First-principles data

Within PET-MAD-S 1.6 (machine-learned potential), NaKTe (F-43m) is found to have a unit cell volume (Z = 4) of 467.2 Å³.
NaSbBr6 (R-3) was studied in DFT-r2SCAN, where its unit cell volume (hexagonal axes, Z = 3) equals 775.2 Å³.